Calculated properties

r2SCAN with HSE06 band edges run on BiMgVO5 (bismuth magnesium vanadium oxide) (#14), Mo_V defect (remark: further charges may be stable) finished: zero-phonon line (ZPL) for hole capture at q = 0 = 3.19 eV, d_FC (hole capture, initial charge state 0) = 0.98 eV, mean phonon energy of the q → q + 1 hole-capture transition with q = 0 = 72 meV, lower bound on the Huang–Rhys factor S for hole capture in charge state 0 = 13.5, classical barrier for nonradiative hole capture in charge state 0 = 1.26 eV, PL peak position for radiative hole capture by the 0 charge state = 2.22 eV
DFT-HSE06 run on orthorhombic perovskite calcium zirconium oxide, N_O defect, Wyckoff 8d, x = 0.2, y = 0.56, z = 0.7 finished: zero-phonon line (ZPL) for electron capture at q = 0 = 3.48 eV, Franck–Condon shift for electron capture at charge 0 = 1.24 eV, mean energy of the phonons coupled to electron capture by a center of charge 0 = 57 meV, lower limit of the Huang-Rhys parameter for electron capture at q = 0 = 21.8, classical NMP barrier (e⁻ capture, initial charge state 0) = 1.02 eV, emission peak energy for radiative electron capture in charge state 0 = 2.24 eV
r2SCAN with HSE06 band edges run on clinoenstatite-type magnesium metagermanate, Li_Mg defect, Wyckoff 4e, x = 0, y = 0.73, z = 0.25 (remark: further charges may be stable) finished: zero-phonon line (ZPL) for electron capture at q = 0 = 3.14 eV, Franck–Condon shift for electron capture at charge 0 = 1.23 eV, mean energy of the phonons coupled to electron capture by a center of charge 0 = 65 meV, lower limit of the Huang-Rhys parameter for electron capture at q = 0 = 19.0, classical NMP barrier (e⁻ capture, initial charge state 0) = 0.74 eV, emission peak energy for radiative electron capture in charge state 0 = 1.91 eV
r2SCAN with HSE06 band edges run on InAl2P3 (indium aluminum phosphide) (#9), P_i defect (remark: further charges may be stable) finished: zero-phonon line (ZPL) for electron capture at q = +1 = 1.23 eV, Franck–Condon shift for electron capture at charge +1 = 0.86 eV
r2SCAN with HSE06 band edges run on Sr3GaN3 (strontium gallium nitride) (#176), Mn_Ga defect (remark: further charges may be stable; Its formation energy is below zero at every Fermi level, so either the crystal takes up this defect in bulk, or a competing phase that would limit it isn't listed) finished: zero-phonon line (ZPL) for hole capture at q = +1 = 0.83 eV, d_FC (hole capture, initial charge state +1) = 0.43 eV, mean phonon energy of the q → q + 1 hole-capture transition with q = +1 = 71 meV, lower bound on the Huang–Rhys factor S for hole capture in charge state +1 = 6.0, classical barrier for nonradiative hole capture in charge state +1 = 0.10 eV
r2SCAN with HSE06 band edges run on β-gallia (#12), Nb_Ga defect, lattice site 4i, frac. coords [0.34, 0, 0.19] (remark: further charges may be stable) finished: zero-phonon line (ZPL) for hole capture at q = +1 = 2.97 eV
r2SCAN with HSE06 band edges run on Mg2GeS4 (#62), Fe_Mg defect, 4a site at (0, 0, 0) finished: zero-phonon line (ZPL) for electron capture at q = +1 = 2.31 eV, Franck–Condon shift for electron capture at charge +1 = 0.30 eV, mean energy of the phonons coupled to electron capture by a center of charge +1 = 39 meV, lower limit of the Huang-Rhys parameter for electron capture at q = +1 = 7.5, classical NMP barrier (e⁻ capture, initial charge state +1) = 3.41 eV, emission peak energy for radiative electron capture in charge state +1 = 2.01 eV
r2SCAN with HSE06 band edges run on SrCrO4 (I41/a), interstitial H finished: zero-phonon line (ZPL) for hole capture at q = 0 = 2.61 eV, d_FC (hole capture, initial charge state 0) = 0.92 eV, PL peak position for radiative hole capture by the 0 charge state = 1.68 eV, FWHM at 300 K of the luminescence from hole capture by a centre of charge 0 = 0.67 eV
r2SCAN with HSE06 band edges run on Ag2TeS3 (Cc), interstitial S finished: zero-phonon line (ZPL) for electron capture at q = +1 = 1.50 eV, Franck–Condon shift for electron capture at charge +1 = 0.19 eV, mean energy of the phonons coupled to electron capture by a center of charge +1 = 27 meV, classical NMP barrier (e⁻ capture, initial charge state +1) = 2.26 eV, emission peak energy for radiative electron capture in charge state +1 = 1.31 eV, luminescence band width at 300 K for capture of an electron by the defect with charge +1 = 0.24 eV
r2SCAN with HSE06 band edges run on Cd5OS4 (#119), V_Cd defect, Wyckoff 4e, x = 0, y = 0, z = 0.22 (remark: further charges may be stable) finished: zero-phonon line (ZPL) for electron capture at q = +3 = 0.88 eV
r2SCAN+rVV10 with HSE06 band edges run on Rb3Pr3P4S16 (P-1), F on S's site, site 2i at 0.27 0.08 0.7 finished: zero-phonon line (ZPL) for electron capture at q = 0 = 1.89 eV, Franck–Condon shift for electron capture at charge 0 = 1.08 eV, mean energy of the phonons coupled to electron capture by a center of charge 0 = 35 meV, classical NMP barrier (e⁻ capture, initial charge state 0) = 0.15 eV, emission peak energy for radiative electron capture in charge state 0 = 0.81 eV, luminescence band width at 300 K for capture of an electron by the defect with charge 0 = 0.60 eV
r2SCAN+rVV10 with HSE06 band edges run on Cu2GaAlTe4 (copper gallium aluminum telluride) (#82), Co_Cu defect, crystallographic site 2c, frac. coords. [0, 0.5, 0.25] finished: zero-phonon line (ZPL) for electron capture at q = +1 = 1.10 eV, Franck–Condon shift for electron capture at charge +1 = 0.14 eV, mean energy of the phonons coupled to electron capture by a center of charge +1 = 20 meV, lower limit of the Huang-Rhys parameter for electron capture at q = +1 = 7.1, classical NMP barrier (e⁻ capture, initial charge state +1) = 1.67 eV, emission peak energy for radiative electron capture in charge state +1 = 0.96 eV
r2SCAN with HSE06 band edges run on CuNb13O33 (copper niobium oxide) (#12), Nb_Cu defect (remark: further charges may be stable; By its imaginary polar vibration the perfect crystal would distort at 0 K, and these numbers are for the undistorted form) finished: zero-phonon line (ZPL) for electron capture at q = +4 = 1.02 eV, Franck–Condon shift for electron capture at charge +4 = 0.75 eV, mean energy of the phonons coupled to electron capture by a center of charge +4 = 61 meV, lower limit of the Huang-Rhys parameter for electron capture at q = +4 = 12.2, classical NMP barrier (e⁻ capture, initial charge state +4) = 0.02 eV
r2SCAN with HSE06 band edges run on Li4P2S6 (lithium hexathiohypodiphosphate) (#164), V_Li defect, 6h position, fractional coordinates 0.33, 0, 0.5 (remark: further charges may be stable) finished: zero-phonon line (ZPL) for electron capture at q = 0 = 3.14 eV, Franck–Condon shift for electron capture at charge 0 = 0.52 eV, mean energy of the phonons coupled to electron capture by a center of charge 0 = 46 meV, lower limit of the Huang-Rhys parameter for electron capture at q = 0 = 11.3, classical NMP barrier (e⁻ capture, initial charge state 0) = 3.27 eV, emission peak energy for radiative electron capture in charge state 0 = 2.62 eV
r2SCAN with HSE06 band edges run on Ba2ScO3F (#107), V_Ba defect, 2a site at (0, 0, 0) finished: zero-phonon line (ZPL) for electron capture at q = -1 = 4.09 eV, Franck–Condon shift for electron capture at charge -1 = 0.91 eV, mean energy of the phonons coupled to electron capture by a center of charge -1 = 45 meV, lower limit of the Huang-Rhys parameter for electron capture at q = -1 = 20.4, classical NMP barrier (e⁻ capture, initial charge state -1) = 2.79 eV, emission peak energy for radiative electron capture in charge state -1 = 3.18 eV
r2SCAN with HSE06 band edges run on ZnGa4As4S (#160), O_As defect, 3a site at (0, 0, 0.95) finished: zero-phonon line (ZPL) for hole capture at q = 0 = 1.10 eV, d_FC (hole capture, initial charge state 0) = 0.24 eV, mean phonon energy of the q → q + 1 hole-capture transition with q = 0 = 19 meV, classical barrier for nonradiative hole capture in charge state 0 = 0.76 eV, PL peak position for radiative hole capture by the 0 charge state = 0.86 eV, FWHM at 300 K of the luminescence from hole capture by a centre of charge 0 = 0.27 eV
r2SCAN with HSE06 band edges run on LiSi2N3 (#36), N_Si defect finished: zero-phonon line (ZPL) for hole capture at q = -2 = 3.91 eV, d_FC (hole capture, initial charge state -2) = 0.91 eV, mean phonon energy of the q → q + 1 hole-capture transition with q = -2 = 107 meV, lower bound on the Huang–Rhys factor S for hole capture in charge state -2 = 8.4, classical barrier for nonradiative hole capture in charge state -2 = 2.49 eV, PL peak position for radiative hole capture by the -2 charge state = 3.00 eV
r2SCAN with HSE06 band edges run on xenotime yttrium orthophosphate, Y_i defect finished: zero-phonon line (ZPL) for electron capture at q = +2 = 3.96 eV, Franck–Condon shift for electron capture at charge +2 = 2.18 eV, mean energy of the phonons coupled to electron capture by a center of charge +2 = 31 meV, classical NMP barrier (e⁻ capture, initial charge state +2) = 0.36 eV, emission peak energy for radiative electron capture in charge state +2 = 1.78 eV, luminescence band width at 300 K for capture of an electron by the defect with charge +2 = 0.83 eV
r2SCAN with HSE06 band edges run on GaAl7N8 (gallium aluminum nitride) (#8), N_Al defect, Wyckoff site 4b, x = 0.25, y = 0.25, z = 0.5 (remark: further charges may be stable) finished: zero-phonon line (ZPL) for hole capture at q = -1 = 2.77 eV, d_FC (hole capture, initial charge state -1) = 0.97 eV, mean phonon energy of the q → q + 1 hole-capture transition with q = -1 = 64 meV, classical barrier for nonradiative hole capture in charge state -1 = 0.82 eV, PL peak position for radiative hole capture by the -1 charge state = 1.79 eV, FWHM at 300 K of the luminescence from hole capture by a centre of charge -1 = 0.64 eV
r2SCAN with HSE06 band edges run on Ti2Pd2AlSb (titanium palladium aluminum antimonide) (#122), V_Ti defect (remark: further charges may be stable) finished: zero-phonon line (ZPL) for electron capture at q = 0 = 0.46 eV, Franck–Condon shift for electron capture at charge 0 = 0.05 eV, emission peak energy for radiative electron capture in charge state 0 = 0.41 eV, luminescence band width at 300 K for capture of an electron by the defect with charge 0 = 0.13 eV
r2SCAN with HSE06 band edges run on K2Sn(NH2)6 (#148), Eu_K defect (remark: further charges may be stable) finished: zero-phonon line (ZPL) for electron capture at q = +2 = 2.93 eV, Franck–Condon shift for electron capture at charge +2 = 0.67 eV, mean energy of the phonons coupled to electron capture by a center of charge +2 = 46 meV, lower limit of the Huang-Rhys parameter for electron capture at q = +2 = 14.7, classical NMP barrier (e⁻ capture, initial charge state +2) = 1.92 eV, emission peak energy for radiative electron capture in charge state +2 = 2.26 eV
r2SCAN with HSE06 band edges run on Y2ZnS4 (yttrium zinc sulfide) (#62), V_Y defect, crystallographic site 4c, frac. coords. [0.23, 0.25, 0.49] finished: zero-phonon line (ZPL) for electron capture at q = +1 = 1.88 eV, Franck–Condon shift for electron capture at charge +1 = 1.33 eV, mean energy of the phonons coupled to electron capture by a center of charge +1 = 23 meV, lower limit of the Huang-Rhys parameter for electron capture at q = +1 = 58.0, classical NMP barrier (e⁻ capture, initial charge state +1) = 0.06 eV
DFT-HSE06 run on ZrSiO4 (I41/amd), interstitial Zr finished: zero-phonon line (ZPL) for electron capture at q = +4 = 3.43 eV, Franck–Condon shift for electron capture at charge +4 = 1.55 eV, mean energy of the phonons coupled to electron capture by a center of charge +4 = 54 meV, classical NMP barrier (e⁻ capture, initial charge state +4) = 0.57 eV, emission peak energy for radiative electron capture in charge state +4 = 1.88 eV, luminescence band width at 300 K for capture of an electron by the defect with charge +4 = 0.77 eV
r2SCAN with HSE06 band edges run on Er3CuSnS7 (erbium copper tin sulfide) (#173), Mg_Er defect (remark: further charges may be stable) finished: zero-phonon line (ZPL) for electron capture at q = 0 = 1.83 eV, Franck–Condon shift for electron capture at charge 0 = 0.38 eV, mean energy of the phonons coupled to electron capture by a center of charge 0 = 25 meV, lower limit of the Huang-Rhys parameter for electron capture at q = 0 = 15.0, classical NMP barrier (e⁻ capture, initial charge state 0) = 1.41 eV, emission peak energy for radiative electron capture in charge state 0 = 1.45 eV
r2SCAN with HSE06 band edges run on alpha-AgI3O8, O_i defect finished: zero-phonon line (ZPL) for electron capture at q = -1 = 2.17 eV, emission peak energy for radiative electron capture in charge state -1 = 1.55 eV, luminescence band width at 300 K for capture of an electron by the defect with charge -1 = 0.50 eV
r2SCAN with HSE06 band edges run on Na2HgO2 (I4/mmm), F on O's site finished: zero-phonon line (ZPL) for hole capture at q = 0 = 1.50 eV, d_FC (hole capture, initial charge state 0) = 1.00 eV, mean phonon energy of the q → q + 1 hole-capture transition with q = 0 = 33 meV, lower bound on the Huang–Rhys factor S for hole capture in charge state 0 = 30.5, classical barrier for nonradiative hole capture in charge state 0 = 0.06 eV
r2SCAN+rVV10 with HSE06 band edges run on RhSF (#156), N_S defect finished: zero-phonon line (ZPL) for hole capture at q = -1 = 1.59 eV, d_FC (hole capture, initial charge state -1) = 0.46 eV, mean phonon energy of the q → q + 1 hole-capture transition with q = -1 = 53 meV, lower bound on the Huang–Rhys factor S for hole capture in charge state -1 = 8.7, classical barrier for nonradiative hole capture in charge state -1 = 0.70 eV, PL peak position for radiative hole capture by the -1 charge state = 1.13 eV
r2SCAN with HSE06 band edges run on Aurivillius-phase Bi2W2O9 (#60), N_O defect, Wyckoff 8d, x = 0.09, y = 0.47, z = 0.99 finished: zero-phonon line (ZPL) for electron capture at q = 0 = 2.37 eV, Franck–Condon shift for electron capture at charge 0 = 0.90 eV, mean energy of the phonons coupled to electron capture by a center of charge 0 = 71 meV, lower limit of the Huang-Rhys parameter for electron capture at q = 0 = 12.7, classical NMP barrier (e⁻ capture, initial charge state 0) = 0.60 eV, emission peak energy for radiative electron capture in charge state 0 = 1.47 eV
r2SCAN with HSE06 band edges run on BaSrO2 (R-3m), O vacancy (remark: further charges may be stable) finished: zero-phonon line (ZPL) for hole capture at q = +1 = 2.60 eV, d_FC (hole capture, initial charge state +1) = 0.68 eV, mean phonon energy of the q → q + 1 hole-capture transition with q = +1 = 40 meV, lower bound on the Huang–Rhys factor S for hole capture in charge state +1 = 17.2, classical barrier for nonradiative hole capture in charge state +1 = 1.34 eV, PL peak position for radiative hole capture by the +1 charge state = 1.92 eV
r2SCAN with HSE06 band edges run on Pb2ZrTiO6 (PZT 50/50) (#160), Cu_i defect (remark: further charges may be stable) finished: zero-phonon line (ZPL) for electron capture at q = +2 = 1.99 eV, Franck–Condon shift for electron capture at charge +2 = 1.05 eV, emission peak energy for radiative electron capture in charge state +2 = 0.94 eV, luminescence band width at 300 K for capture of an electron by the defect with charge +2 = 0.64 eV
r2SCAN with HSE06 band edges run on In2(CN2)3 (R-3c), In vacancy finished: zero-phonon line (ZPL) for electron capture at q = -2 = 1.05 eV, Franck–Condon shift for electron capture at charge -2 = 0.90 eV, mean energy of the phonons coupled to electron capture by a center of charge -2 = 64 meV, lower limit of the Huang-Rhys parameter for electron capture at q = -2 = 14.0, classical NMP barrier (e⁻ capture, initial charge state -2) = 0.01 eV
r2SCAN+rVV10 with HSE06 band edges run on MgGeSb2 (#122), H_i defect finished: zero-phonon line (ZPL) for electron capture at q = 0 = 0.82 eV, Franck–Condon shift for electron capture at charge 0 = 0.94 eV